Calculated properties

| Compound | Symmetry | Case | Method | Remark | Result | observed |
|---|---|---|---|---|---|---|
| ScIrCu6 | Fm-3m | - | PET-MAD-S 1.6 (machine-learned potential) | without LO-TO splitting | maximum zone-center phonon frequency (no LO-TO splitting) 265 1/cm | - |
| TiCoSi | P-62m | - | SCAN | doubtful: it includes the strain energy of another functional's geometry | formation energy per atom -0.77 eV/atom | - |
| zinc orthostannate | P4122 | zinc monovacancy, 4a (0, 0.22, 0) | r²SCAN with HSE06 band edges | - | unpaired electron count at charge +2 2; unpaired electron count at charge +1 1; unpaired electron count at charge 0 0.00; unpaired electron count at charge -1 1; unpaired electron count at charge -2 0.00 | - |
| Ti2RhPd | P4/mmm | - | r2SCAN meta-GGA | - | Ti-site V_zz 0.03 ×10²¹ V/m²; Rh-site V_zz 3.92 ×10²¹ V/m²; EFG asymmetry parameter η at the Rh site 0.00; Pd-site V_zz 0.36 ×10²¹ V/m²; EFG asymmetry parameter η at the Pd site 0.00; absolute value of the nuclear quadrupole coupling constant of palladium 5.81 MHz | - |
| Pd2Ga2Al | - | (10-10) film, about 11 Å thick (on the ordered crystal's own axes), with Zn for the outermost Ga | DFT (PBEsol) | - | computed energy gap 0.00 eV | - |
| TlBa2BiO6 | C2/m | - | r2SCAN meta-GGA | - | average Bader charge of Tl 1.65 e; average Bader charge of Ba 1.60 e; average Bader charge of Bi 2.55 e; average Bader charge of O -1.23 e | - |
| a-Si-N-O (40 at.% N and 20 at.% O, balance Si) | - | interstitial silver atom | HSE06 hybrid DFT | this method failed its lab check in oxides; a learned potential made the glass; often metastable; the carrier often lies away from the defect | site-to-site standard deviation of the ε(+2/+1) transition level relative to the valence band maximum 0.44 eV | - |
| VCr5Si2 | P-4m2 | - | r2SCAN meta-GGA | - | rigidity modulus 158 GPa; Young's modulus 363 GPa; negative ratio of transverse to axial strain 0.15; volumetric mass density 6.59 g/cm3; bulk modulus of elasticity 172 GPa; universal anisotropy 0.05 | - |
| Y2CuGa2 | C2/m | - | r2SCAN meta-GGA | - | elastic stiffness C44 58.1 GPa; elastic stiffness C55 48.0 GPa; elastic stiffness C66 52.3 GPa; elastic stiffness C15 0.0 GPa; elastic stiffness C25 6.7 GPa; elastic stiffness C35 1.2 GPa | - |
| FeTiTaO6 | P42nm | - | r²SCAN+U | - | Fe 3d electron count per atom (filled states) 5.6; VBM-referenced center of mass of the occupied Fe 3d partial DOS -5.90 eV; Ti 3d electron count per atom (filled states) 1.8; VBM-referenced center of mass of the occupied Ti 3d partial DOS -3.56 eV; Ta 5d electron count per atom (filled states) 2.3; VBM-referenced center of mass of the occupied Ta 5d partial DOS -4.12 eV | - |
| VNi14Rh | Amm2 | - | r²SCAN with spin–orbit coupling | - | theoretical limit of the magnetic energy product (BH)_max 66 kJ/m³; spin magnetization 0.57 T | - |
| Y3MoO6 | R-3 | - | r²SCAN+U | - | volumetric mass density 5.35 g/cm3; energy above the convex hull of competing phases -6 meV per atom | - |
| Zn3Ga7 | C2/m | - | r2SCAN meta-GGA | - | mean Zn Bader volume 15.2 Å³; mean Ga Bader volume 17.3 Å³ | - |
| amorphous Zn36Sn30Ga29In5 oxide | - | - | r²SCAN+rVV10 | a learned potential made the glass; this method failed its lab check; its conductivities tend to be low | thermal conductivity at 100 K from Allen-Feldman theory 0.452 W m⁻¹ K⁻¹; thermal conductivity at 150 K from Allen-Feldman theory 0.599 W m⁻¹ K⁻¹; thermal conductivity at 200 K from Allen-Feldman theory 0.699 W m⁻¹ K⁻¹; thermal conductivity at 250 K from Allen-Feldman theory 0.769 W m⁻¹ K⁻¹; thermal conductivity at 400 K from Allen-Feldman theory 0.876 W m⁻¹ K⁻¹; thermal conductivity at 500 K from Allen-Feldman theory 0.909 W m⁻¹ K⁻¹ | - |
| Rb2Te5 | C2/m | holes | r²SCAN with spin–orbit coupling | The undoped crystal's own electrons and holes change the coefficient by 10 μV/K or more up to 10¹⁸ per cm³ at 600 K and up to 10¹⁹ at 900 K, and the second set's often at heavier doping and lower temperature too. Those values, of which some even have their sign reversed, hang on the gap, and on giving electrons and holes the same relaxation time. r2SCAN usually makes a gap too narrow. HSE06 gives these bands a gap of 0.76 eV | thermopower at 900 K for a doping level of 1e+18 cm⁻³ -171 μV K⁻¹; thermopower at 900 K for a doping level of 1e+19 cm⁻³ 68 μV K⁻¹; thermopower at 900 K for a doping level of 1e+20 cm⁻³ 226 μV K⁻¹; thermopower at 900 K for a doping level of 1e+21 cm⁻³ 115 μV K⁻¹ | - |
| chromium sulfide bromide | Pmmn | T = 600 K | r²SCAN+rVV10 | - | median group velocity of heat-carrying phonons along the direction of lowest thermal conductivity 0.90 km/s; median lifetime of the phonons responsible for heat conduction along the hardest heat-flow direction 7.8 ps | - |
| SrPdAl4 | Pmma | - | r2SCAN meta-GGA | - | ħω_p (intraband, unscreened) 3.43 eV; unscreened plasma energy (minimum over polarisation directions) 2.88 eV; ħω of the lowest plasmon 13.74 eV; −ε_1/ε_2 at 633 nm 0.05; solar absorptance of an opaque sample 41 %; T_vis of a 10 nm film 15 % | - |
| Ti3GeC | Cmcm | (130) surface, ending in Ge over 3 Ti | r2SCAN meta-GGA | - | isotropic part of the surface stress tensor (positive for tension) 2.4 N/m | - |
| CaNiRh2C | P4/mmm | - | r2SCAN meta-GGA | - | Ca-site V_zz -0.91 ×10²¹ V/m²; EFG asymmetry parameter η at the Ca site 0.00; absolute value of the nuclear quadrupole coupling constant of calcium 0.902 MHz; maximum calcium nuclear quadrupole resonance (NQR) frequency 0.193 MHz; Ni-site V_zz 5.52 ×10²¹ V/m²; EFG asymmetry parameter η at the Ni site 0.00 | - |
| Cu3ZnF7 | R3m | - | r²SCAN+U | - | formation energy per atom -1.82 eV/atom | - |
| AgAuSn4 | P2/m | - | r2SCAN meta-GGA | - | ħω_p (intraband, unscreened) 7.17 eV; unscreened plasma energy (minimum over polarisation directions) 6.77 eV; ħω of the lowest plasmon 12.74 eV; −ε_1/ε_2 at 633 nm 1.6; solar absorptance of an opaque sample 20 %; T_vis of a 10 nm film 25 % | - |
| Zn3In2S6 | P3m1 | - | BEEF-vdW | - | formation energy per atom -0.65 eV/atom | - |
| Ni6Zn5Ge | Cmmm | - | r2SCAN meta-GGA | - | optical absorption per unit volume of a small spherical particle in water between 400 and 700 nm 26 μm²/μm³; optical absorption per unit volume of a small spherical particle in water between 700 and 1350 nm 6.4 μm²/μm³ | - |
| gadolinium pyrogermanate | C2/m | - | r²SCAN shifted to the HSE06 gap | - | static refractive index n(0) 1.79; high-frequency dielectric constant 3.22; RI at 589 nm 1.82; long-wavelength refractive-index anisotropy 0.045; birefringence at 589 nm 0.047; ν_d 50 | Gd2Ge2O7 (phase not stated): refractive index 1.922 |